Q: What does DFT (PBEsol) give for NbTiSi2 (space group Pmn21)?
A: The near-Fermi-level density of states (DOS, window half-width ≈ 0.2 eV) is 0.514 states/eV per atom, the shear modulus (VRH average) is 106.8 GPa, the polycrystalline Young's modulus (Hill) is 266.8 GPa, the νH is 0.248, the longitudinal acoustic velocity (polycrystalline average) is 7.600 km s⁻¹ and the polycrystalline transverse sound velocity is 4.397 km s⁻¹.

Q: What does TM give for ScInSnAl (space group Pmmm, no. 47)?
A: The near-Fermi-level density of states (DOS, window half-width ≈ 0.2 eV) is 0.448 states/eV per atom.

Q: What does OFR2 give for Zr3Bi2 (space group R-3m)?
A: The near-Fermi-level density of states (DOS, window half-width ≈ 0.2 eV) is 0.789 states/eV per atom.

Task: estimate the DFT (PBEsol) result for ScZrN₂ (space group P4/mmm, no. 123) (-1% [110] uniaxial strain).
Answer: near-Fermi-level density of states (DOS, window half-width ≈ 0.2 eV) 0.216 states/eV per atom, average Fermi velocity 8.896 10⁵ m/s, energy relative to the unstrained structure 1.812 meV per atom and uniaxial stress (tension positive) -5.124 GPa

Task: estimate the DFT (PBEsol) result for Ta₃PtB₄ (space group Pmmm, no. 47).
Answer: near-Fermi-level density of states (DOS, window half-width ≈ 0.2 eV) 0.393 states/eV per atom, shear modulus (VRH average) 156.1 GPa, polycrystalline Young's modulus (Hill) 399.4 GPa, νH 0.280, longitudinal acoustic velocity (polycrystalline average) 5.845 km s⁻¹ and polycrystalline transverse sound velocity 3.233 km s⁻¹

Task: estimate the DFT (PBEsol) result for ZnZrNi₂ (space group P4/mmm, no. 123) (constrained to the MgZrNi₂ lattice).
Answer: near-Fermi-level density of states (DOS, window half-width ≈ 0.2 eV) 0.769 states/eV per atom, average Fermi velocity 3.392 10⁵ m/s, ħω_p (directional average) 4.700 eV, free-carrier plasma energy in the ab plane 4.792 eV, intraband plasma frequency ωp (E ∥ c) 4.513 eV and ⟨ρλ⟩ (orientational average) 9.600 10⁻¹⁶ Ω m²

Q: What does DFT (r2SCAN) give for Ba₂IrCuIn₄ (space group Amm2, no. 38)?
A: The near-Fermi-level density of states (DOS, window half-width ≈ 0.2 eV) is 0.500 states/eV per atom.

Task: estimate the DFT (PBEsol) result for Ti₃W₅ (space group Im-3m, no. 229).
Answer: near-Fermi-level density of states (DOS, window half-width ≈ 0.2 eV) 1.252 states/eV per atom, shear modulus (VRH average) 64.39 GPa, polycrystalline Young's modulus (Hill) 176.9 GPa, c11 321.9 GPa, c12 189.8 GPa and c44 63.31 GPa

Q: What does OFR2 give for ScAg₂Sb (space group P4/mmm, no. 123)?
A: The near-Fermi-level density of states (DOS, window half-width ≈ 0.2 eV) is 0.320 states/eV per atom and the average Fermi velocity is 5.407 10⁵ m/s.

Q: What does HSE12s give for PtAu (space group P4/nmm, no. 129)?
A: The near-Fermi-level density of states (DOS, window half-width ≈ 0.2 eV) is 0.506 states/eV per atom and the average Fermi velocity is 6.949 10⁵ m/s.

Q: What does HISS give for SrMg₂Al₂ (space group I4/mmm, no. 139)?
A: The near-Fermi-level density of states (DOS, window half-width ≈ 0.2 eV) is 0.360 states/eV per atom.

Q: What does PBEsol+SOC give for YCo₂Zn (space group R3m, no. 160)?
A: The near-Fermi-level density of states (DOS, window half-width ≈ 0.2 eV) is 1.041 states/eV per atom, the maximum site-projected spin moment is 1.200 μ_B and the highest atom-resolved orbital moment mL in absolute value is 0.064 μ_B.

Task: estimate the vdW-DF-C09 result for Hf3Te2 (space group I4/mmm).
Answer: near-Fermi-level density of states (DOS, window half-width ≈ 0.2 eV) 0.549 states/eV per atom

Q: What does DFT (PBEsol) give for Rh₂MnGa (space group Fm-3m, no. 225) (constrained to the Co₂MnGa lattice)?
A: The near-Fermi-level density of states (DOS, window half-width ≈ 0.2 eV) is 0.424 states/eV per atom, the average Fermi velocity is 2.464 10⁵ m/s, the spin polarization near EF is 88.47 % and the maximum site-projected spin moment is 3.054 μ_B.

Task: estimate the hybrid DFT (HSE06) result for Sn4Pb (space group I4/m) (remark: doubtful).
Answer: near-Fermi-level density of states (DOS, window half-width ≈ 0.2 eV) 0.409 states/eV per atom

Q: What does rev-vdW-DF2 give for Ni7Ag (space group Fm-3m) (remark: doubtful)?
A: The near-Fermi-level density of states (DOS, window half-width ≈ 0.2 eV) is 1.556 states/eV per atom.